NdPmO2Se (space group P3m1) by DFT-r2SCAN (remark: 4f levels left out) → energy above hull 1 meV/atom, density 6.88 g/cm³
K3SiF7 (space group P4/mbm) by DFT-r2SCAN → energy above hull 0.0 meV/atom, cohesive energy 4.54 eV/atom, density 2.88 g/cm³
NiCr2S4 (space group C2/m) by DFT-r2SCAN → energy above hull 10 meV/atom, cohesive energy 4.24 eV/atom, density 4.28 g/cm³
ZnCa2N2 (space group C2/m) by DFT-r2SCAN → energy above hull 100 meV/atom, cohesive energy 3.81 eV/atom, density 3.53 g/cm³
Sr3CaAu2 (space group C2/m) by DFT-r2SCAN → energy above hull 44 meV/atom, cohesive energy 2.95 eV/atom, density 5.15 g/cm³, formation energy with spin-orbit coupling -0.570 eV/atom
TmGdRb2O4 (space group P-3m1) by DFT-r2SCAN (remark: 4f levels left out) → energy above hull 7 meV/atom, density 6.86 g/cm³, net moment without the 4f moments of Tm 0.00 μB per formula unit
C13H14Br2 (space group P-1) by r2SCAN+rVV10 → energy above hull 352 meV/atom, cohesive energy 4.50 eV/atom, density 1.81 g/cm³
Ce2Cl5F2 (space group Cmmm) by r2SCAN+U → energy above hull 46 meV/atom, density 3.05 g/cm³
ZnCd2SrF8 (space group P-1) by DFT-r2SCAN → energy above hull 65 meV/atom, cohesive energy 3.93 eV/atom, density 5.47 g/cm³
C16H28O2S2Si4 (space group P-1) by r2SCAN+rVV10 → energy above hull 119 meV/atom, cohesive energy 4.53 eV/atom, density 1.32 g/cm³
La4O4BrCl3 (space group P4mm) by DFT-r2SCAN → energy above hull 3 meV/atom, cohesive energy 6.15 eV/atom, density 5.52 g/cm³
RuOF (space group P42/m) by DFT-r2SCAN → energy above hull 72 meV/atom, cohesive energy 4.73 eV/atom, density 6.53 g/cm³
Bi2CeCs3S6 (space group C2/m) by r2SCAN+rVV10 → energy above hull 0.0 meV/atom, cohesive energy 3.86 eV/atom, density 5.20 g/cm³, formation energy with spin-orbit coupling -1.278 eV/atom
BaMoP2O8 (space group P-3) by r2SCAN+U → energy above hull 6 meV/atom, density 4.31 g/cm³
Ag2K2GeS4 (space group Fddd) by DFT-r2SCAN → energy above hull 0.0 meV/atom, cohesive energy 3.37 eV/atom, density 3.66 g/cm³
C8H8Cl2CuN4O8 (space group C2/c) by r2SCAN+rVV10 → energy above hull 748 meV/atom, cohesive energy 4.23 eV/atom, density 2.20 g/cm³
C3H6Cl4N3O2P3 (space group Cmc21) by r2SCAN+rVV10 → energy above hull 179 meV/atom, cohesive energy 4.10 eV/atom, density 1.95 g/cm³
BaRb2O2 (space group P21/c) by r2SCAN+rVV10 → energy above hull 33 meV/atom, cohesive energy 3.69 eV/atom, density 4.51 g/cm³
Ba5Sm8Mn4O21 (space group I4/m) by r2SCAN+U (remark: 4f levels left out) → energy above hull 0.0 meV/atom, density 6.98 g/cm³, net moment without 4f moments 0.00 μB per formula unit
LiCl·2H2O (space group P21/c) by r2SCAN+rVV10 → energy above hull 0.0 meV/atom, cohesive energy 3.60 eV/atom, density 1.70 g/cm³
GaSr2GeP (space group P21/m) by r2SCAN+rVV10 → energy above hull 47 meV/atom, cohesive energy 3.78 eV/atom, density 4.12 g/cm³
C14H15N3O (space group P21) by r2SCAN+rVV10 → energy above hull 157 meV/atom, cohesive energy 4.97 eV/atom, density 1.38 g/cm³
Sm3PrS6 (space group P21/m) by r2SCAN+rVV10 (remark: 4f levels left out) → energy above hull 26 meV/atom, density 5.25 g/cm³
Ru2K4OBr10 (space group I4/mmm) by r2SCAN+rVV10 → energy above hull 2 meV/atom, cohesive energy 3.28 eV/atom, density 4.00 g/cm³